Calculated properties

At the r2SCAN level, Ga4Ge2NiTb2 (space group No. 139) shows a bulk modulus K of 89 GPa.